First-principles data

At the RPA+ on r2SCAN's orbitals level, fluorine diffusing interstitially in SiGe (ordered zinc-blende, charge state -1) (remark: not checked against measurements) shows an activation energy for 3D migration of 0.93 eV.